We ran r2SCAN on NiYGe2 [Immm] and found that its mean imaginary part of the interband dielectric function from 800 to 2500 nm is 25.